{"compound": "monoclinic Na5Ca7Co4N12", "space_group": "No. 5", "method": "DFT (r2SCAN)", "volume of the conventional unit cell [Å³]": 833.8, "number of formula units Z": 2, "volume per atom [Å³]": 14.89}
{"compound": "tetragonal ThRhAs", "space_group": "No. 129", "method": "DFT (PBEsol)", "cell volume [Å³]": 131.6, "number of atoms in the cell": 6}
{"compound": "LiPb", "space_group": "P4/mmm", "method": "DFT (LDA)", "unit cell volume (Z = 1) [Å³]": 41.51}
{"compound": "cubic Co2NbGe", "space_group": "No. 225", "method": "DFT (r2SCAN)", "cell volume V (Z = 4) [Å³]": 209.4, "volume per atom [Å³]": 13.09}